Rb₄AuO [Cmcm] / r²SCAN+rVV10 / ΔE_hull 18 meV atom⁻¹ / E_coh 2.30 eV atom⁻¹ / D(E_F) 0.20 per eV per atom / band value of the electronic specific heat coefficient 2.82 mJ/(mol K²) / calculated density 3.77 g/cc / formation energy E_f calculated with spin–orbit coupling (SOC) -0.618 eV atom⁻¹
Pd₈AgZn₂ [C2/m] / r2SCAN meta-GGA / ΔE_hull 13 meV atom⁻¹ / E_coh 3.78 eV atom⁻¹ / D(E_F) 0.61 per eV per atom / band value of the electronic specific heat coefficient 15.8 mJ/(mol K²) / calculated density 11.1 g/cc
Ni3Pt4Cu [P4/mmm] / PBEsol+DMFT / γ_el 56.648 mJ/(mol K²)
VSiF₆ [R-3] / r²SCAN+U / heat capacity C_v at 50 K 20.8 J/(mol K) / heat capacity C_v at 100 K 57.6 J/(mol K) / heat capacity C_v at 200 K 115.2 J/(mol K) / heat capacity C_v at 298 K 148.0 J/(mol K) / heat capacity C_v at 600 K 183.2 J/(mol K) / heat capacity C_v at 1000 K 193.6 J/(mol K)
VCu₂Au₃ [P4/mmm] / r2SCAN meta-GGA / ΔE_hull 22 meV atom⁻¹ / E_coh 3.87 eV atom⁻¹ / D(E_F) 0.36 per eV per atom / band value of the electronic specific heat coefficient 5.16 mJ/(mol K²) / calculated density 14.13 g/cc / formation energy E_f calculated with spin–orbit coupling (SOC) -0.102 eV atom⁻¹
Pt₂Al crystal / r2SCAN meta-GGA / volume change vs. the unreacted elements -5.70 % / heat of formation (ΔH_form) -262.2 kJ/mol / energy above the convex hull of competing phases -6.0 kJ/mol / Young's modulus of elasticity 248 GPa / B 226 GPa / shear modulus G 94 GPa
Zn₅Al₃ [R-3m] / r2SCAN meta-GGA / ΔE_hull 33 meV atom⁻¹ / E_coh 2.23 eV atom⁻¹ / D(E_F) 0.28 per eV per atom / band value of the electronic specific heat coefficient 5.36 mJ/(mol K²) / calculated density 5.60 g/cc
HfMoSi₄ [P4/mmm] / PBEsol+DMFT / γ_el 4.038 mJ/(mol K²)
Cs2Ba2OTe2 [I4/mmm] / a learned potential, harmonic, on a structure that the potential relaxed and DFT didn't / MLIP ratio of the top to the bottom of the first phonon gap (1 if gapless) 1 / ZPE (MLIP) 17.5 meV atom⁻¹ / MLIP vibrational entropy S_vib at 298 K 345.8 J/(mol K)
TaNb₂Al [P4/mmm] / PBEsol+DMFT / γ_el 6.468 mJ/(mol K²)
amorphous Al–Y–Hf–O (23 at.% Al, 11.3 at.% Y, 4.7 at.% Hf and 60.9 at.% O) / r²SCAN+rVV10 (remark: a learned potential made the glass) / vibrational entropy S_vib at room temperature 2.00 k_B per atom / ZPVE 78.9 meV atom⁻¹
Ca₂Ag₃RuO₆ [C2/m] / r2SCAN meta-GGA / heat capacity C_v at 50 K 62 J/(mol K) / heat capacity C_v at 100 K 119 J/(mol K) / heat capacity C_v at 200 K 202 J/(mol K) / heat capacity C_v at 298 K 244 J/(mol K) / heat capacity C_v at 600 K 283 J/(mol K) / heat capacity C_v at 1000 K 293 J/(mol K)
antifluorite Li₂Se / r2SCAN meta-GGA / phonon contribution to the entropy (T = 50 K) 5.4 J/(mol K) / phonon contribution to the entropy (T = 100 K) 19.8 J/(mol K) / phonon contribution to the entropy (T = 200 K) 50.4 J/(mol K) / phonon contribution to the entropy (T = 298 K) 74.7 J/(mol K) / phonon contribution to the entropy (T = 600 K) 123.3 J/(mol K) / phonon contribution to the entropy (T = 1000 K) 160.5 J/(mol K) [experiment: standard entropy 71.13 J/(mol K) (298.15 K)]
NiMn2S4 [C2/m] / r2SCAN meta-GGA / ΔE_hull 52 meV atom⁻¹ / E_coh 4.05 eV atom⁻¹ / D(E_F) 0.40 per eV per atom / band value of the electronic specific heat coefficient 6.65 mJ/(mol K²) / calculated density 4.31 g/cc
NiFe2Se4 [C2/m], -2.25% biaxial strain in the (001) plane, other dimensions held / PBEsol+DMFT / γ_el 84.21 mJ/(mol K²)
HfTaNiP [P2₁/m] / r2SCAN meta-GGA / ΔE_hull 50 meV atom⁻¹ / E_coh 6.47 eV atom⁻¹ / D(E_F) 0.60 per eV per atom / band value of the electronic specific heat coefficient 5.64 mJ/(mol K²) / calculated density 12.34 g/cc / formation energy E_f calculated with spin–orbit coupling (SOC) -0.883 eV atom⁻¹
HfTa2Ga4 [I4/mmm] / r2SCAN meta-GGA / ΔE_hull 45 meV atom⁻¹ / E_coh 5.16 eV atom⁻¹ / D(E_F) 0.22 per eV per atom / band value of the electronic specific heat coefficient 3.57 mJ/(mol K²) / calculated density 11.59 g/cc / formation energy E_f calculated with spin–orbit coupling (SOC) -0.362 eV atom⁻¹
BaSrCu₃O₅ [Amm2] / PBEsol+DMFT / γ_el 11.11 mJ/(mol K²)
Ca₂Pd₆BAs [Pmmn] / r2SCAN meta-GGA / ΔE_hull 40 meV atom⁻¹ / E_coh 4.45 eV atom⁻¹ / D(E_F) 0.35 per eV per atom / band value of the electronic specific heat coefficient 8.2 mJ/(mol K²) / calculated density 7.60 g/cc
V₃PtB₄ [Pmmm], -1.5% (001) biaxial strain / PBEsol+DMFT / γ_el 21.096 mJ/(mol K²)
BaCu₃Ga₂ [C2/m] / r2SCAN meta-GGA / ΔE_hull 65 meV atom⁻¹ / E_coh 3.46 eV atom⁻¹ / D(E_F) 0.49 per eV per atom / band value of the electronic specific heat coefficient 6.90 mJ/(mol K²) / calculated density 6.46 g/cc
RuB [Immm] / r2SCAN meta-GGA / ΔE_hull 0.0 meV atom⁻¹ / E_coh 6.60 eV atom⁻¹ / D(E_F) 0.29 per eV per atom / band value of the electronic specific heat coefficient 1.38 mJ/(mol K²) / calculated density 9.06 g/cc
InAlPSb [P2221] / GGA-PBEsol / min. optical phonon freq. at Γ (imag. as negative) 45.86 cm⁻¹ / orientation-averaged linear thermal expansion coefficient α_L(300 K) 3.704 ppm/K / Gruneisen gamma at room temperature 0.473 / C_p at room temperature 91.16 J/(mol K) / absolute entropy at 298.15 K 133.36 J/(mol K)
Fe₅Pt₃ [C2/m] / r2SCAN meta-GGA / ΔE_hull 41 meV atom⁻¹ / E_coh 5.28 eV atom⁻¹ / D(E_F) 0.73 per eV per atom / band value of the electronic specific heat coefficient 13.76 mJ/(mol K²) / calculated density 13.24 g/cc / formation energy E_f calculated with spin–orbit coupling (SOC) -0.226 eV atom⁻¹